Within HSE06, orthorhombic Ag1 Au1 Cu2 Si4 Sr2 (space group C222, No. 21) is found to have a speed of sound (longitudinal, polycrystalline) of 4.893 km/s, a transverse elastic wave velocity in the polycrystal of 2.825 km/s and a θD from elastic constants of 351.0 K.

Within r2SCAN+rVV10 with HSE06 band edges, the hexagonal Si₃N₄(112̄0)/BaZnO₂(101̄0) heterointerface is found to have a valence band offset ΔEv (positive if lower in BaZnO₂) of -0.15 eV and a conduction band offset ΔEc (positive if lower in BaZnO₂) of 1.66 eV.

C5H4BaN2O5 (space group P-1) was studied in r2SCAN + spin-orbit coupling, where its spin splitting ΔEVB equals 0.00 meV, its valence-band linear Rashba/Dresselhaus spin-splitting coefficient equals 0.00 eV Å, its spin splitting ΔCB equals 0.00 meV and its conduction-band spin-splitting coefficient α equals 0.00 eV Å.

Within r2SCAN+U, rhombohedral La2 Ni1 O6 Zn1 (space group R3̄, No. 148) is found to have a bulk modulus B of 175 GPa.

Within r2SCAN, monoclinic Ga1 Pt8 Si2 (space group C2/m, No. 12) is found to have an Im ε_inter at ħω = 3 eV of 12 and an Im ε_inter at ħω = 5 eV of 6.1.

Within r2SCAN + spin-orbit coupling, Lu2PoS2 (space group Immm) is found to have a spin splitting ΔEVB of 0.00 meV, a valence-band linear Rashba/Dresselhaus spin-splitting coefficient of 0.00 eV Å, a spin splitting ΔCB of 0.00 meV and a conduction-band spin-splitting coefficient α of 0.00 eV Å.

monoclinic Cs5 Fe3 Ni2 O10 (space group Cc, No. 9) was studied in r2SCAN+U (remark: the magnetic order is undecided), where its largest atomic magnetic moment equals 3.63 μB, its μ0M equals 0.00 T and its energy gain of the FM state over the most stable alternative spin configuration equals -60 meV per magnetic atom.

monoclinic Br4 Fe1 Mn1 (space group C2/m, No. 12) was studied in r2SCAN+U+rVV10, where its μ0M equals 0.074 T.

Within HSE06, trigonal F6 Li1 Pb1 Rb1 (space group P3̄1c, No. 163) is found to have a calculated electronic band gap of 5.70 eV.

Within r2SCAN, monoclinic calcium metavanadate (CaV₂O₆) (space group C2/m, No. 12) is found to have an αe of 3.77, an electron polaron stabilization energy of 280 meV, an electron effective mass including polaronic renormalisation of 7.0 mₑ, a hole polaron coupling constant (Froehlich alpha) of 4.38, a binding energy of the hole polaron of 357 meV and an average LO phonon energy of 73 meV.

Within r2SCAN, rhombohedral Al7 Sr3 Zn2 (space group R3̄m, No. 166) is found to have a bulk modulus B of 58 GPa.

orthorhombic triuranium octoxide (U₃O₈) (space group Cmcm, No. 63) was studied in r2SCAN+U, where its E above hull equals 0.0 meV/atom and its crystal density equals 8.23 g/cc. In experiments on U3O8 (Cmcm), the density is 8.324 g/cm³ (β, powder, from unit cell).

Within r2SCAN+rVV10 with HSE06 band edges, P-3m1 SnS2(0001) on P63/mmc MoSe2(0001) is found to have a valence band offset ΔEv (positive if lower in MoSe₂) of -1.74 eV and a conduction band offset ΔEc (positive if lower in MoSe₂) of -0.855 eV.

rhombohedral Ag2 Cl6 K1 P1 (space group R3, No. 146) ((0001) in-plane biaxial strain of +2%) was studied in vdW-DF2 (remark: doubtful), where its hole effective mass (harmonic mean over directions) equals 2.011 mₑ.

Within r2SCAN+rVV10, tetragonal Ba2 Hg1 (space group I4/mmm, No. 139) is found to have a per-atom electron population of the occupied Ba(5p) states of 6.0, an occupied Ba 5p band center relative to the Fermi level of -14.44 eV, a per-atom electron population of the occupied Hg(5d) states of 10 and an occupied Hg 5d band center relative to the Fermi level of -7.48 eV.

Within r2SCAN, tetragonal Al4 Co1 Fe3 (space group P4/mmm, No. 123) is found to have a formation energy from the elements of -0.30 eV/atom.

Within r2SCAN, the 193Ir nuclear gamma resonance (NGR) spectrum of hexagonal Co3 Ir1 Ni3 (space group P6₃/m, No. 176) is found to have an Ir isomer shift relative to Ir metal of 1.02 mm/s.

Within r2SCAN, monoclinic Au6 Cr2 Pd1 (space group C2/m, No. 12) is found to have a largest magnetic moment from the spin density integrated over an atomic sphere of 3.72 μB.

Electrons in Ag2InGaO4 (space group P-3m1) was studied in r2SCAN + spin-orbit coupling (remark: The undoped crystal's own electrons and holes change the coefficient by 10 μV/K or more up to 10¹⁸ per cm³ at 900 K, and the second set's often at heavier doping and lower temperature too. Those values hang on the gap, and on giving electrons and holes the same relaxation time. r2SCAN usually makes a gap too narrow. HSE06 gives these bands a gap of 1.74 eV), where its thermoelectric power at 900 K and a carrier density of 1e+18 cm⁻³ equals -342 μV K⁻¹, its thermoelectric power at 900 K and a carrier density of 1e+19 cm⁻³ equals -299 μV K⁻¹ and its thermoelectric power at 900 K and a carrier density of 1e+20 cm⁻³ equals -130 μV K⁻¹.

Zr2Zn3In3 (space group Pmmm) was studied in r2SCAN, where its G-modulus equals 63.4 GPa, its Young modulus equals 157 GPa, its Poisson ratio (ν) equals 0.24, its crystal density equals 7.89 g/cc, its incompressibility K equals 98.6 GPa and its universal anisotropy index (5G_V/GR + KV/KR − 6) equals 0.02.

hcp Hf (space group P63/mmc) was studied in r2SCAN, where its shortest Hf–Hf distance equals 3.13 Å.

Within r2SCAN, monoclinic Co2 Ir3 Rh2 (space group C2/m, No. 12) is found to have a G-modulus of 162 GPa, a Young modulus of 409 GPa, a Poisson ratio (ν) of 0.26, a crystal density of 16.2 g/cc, an incompressibility K of 286 GPa and a universal anisotropy index (5G_V/GR + KV/KR − 6) of 0.46.

60TiO₂·25Lu₂O₃·15ZrO₂ glass was studied in r2SCAN (remark: a learned potential made the glass), where its low-frequency dielectric constant equals 23.600.

cubic Ge1 Si7 (space group P4̄3m, No. 215) was studied in r2SCANh, where its volume equals 20.4 Å^3/atom.

Within r2SCAN, GdH3 (space group P-3c1) (remark: has imaginary modes) is found to have a min. phonon freq. (imag. as negative) of -158 cm⁻¹.

tetragonal Al2 B1 La1 Ru2 (space group P4/mmm, No. 123) was studied in r2SCAN, where its resistivity at 300 K with current parallel to a equals 34 uOhm cm and its electrical resistivity along the c axis at 300 K equals 21 uOhm cm.

orthorhombic Nb1 Pt2 Ti1 (space group Cmmm, No. 65) was studied in r2SCAN, where its g(EF) equals 0.58 per eV per atom.

81.8In₂O₃·18.2SnO₂ glass was studied in r2SCAN+rVV10 (remark: a learned potential made the glass; this method failed its lab check; its conductivities tend to be low), where its κAF at 300 K equals 0.811 W/m·K and its α(300 K) equals 0.328 mm²/s.

tetragonal Cu1 Se4 Sn1 Zn2 (space group I4̄2m, No. 121) was studied in r2SCAN+rVV10 (remark: metallic, and in good metals electrons carry most of the heat), where its B/G ratio equals 5.38, its longitudinal sound velocity vL equals 3.72 km/s, its transverse sound velocity equals 1.44 km/s, its Debye sound velocity vD equals 1.63 km/s, its Debye characteristic temperature equals 168 K and its minimum lattice thermal conductivity κ_min equals 0.44 W/m·K.

Within r2SCAN, NaLi2PuCl6 (space group R3) is found to have a μ0M of 0.25 T.

Within r2SCAN, Sn substituting for Bi (site 3 of 3) in BiTeO4 (space group C2) (1 in 4) is found to have a total magnetization of the cell of 0.998 μB and a max. atomic spin moment ms of 0.207 μB.

Within r2SCAN + spin-orbit coupling, Zr2Co12P7 (space group P-6) is found to have a magneto-crystalline anisotropy energy density K_MCA of 0.30 MJ/m³, an anisotropy energy E_ani of 0.075 meV per magnetic atom, an anisotropy field of 2.1 T, a dimensionless magnetic hardness (κ) of 1.72, a theoretical (BH)_max of 25 kJ/m³ and a magnetization due to electron spin of 0.36 T.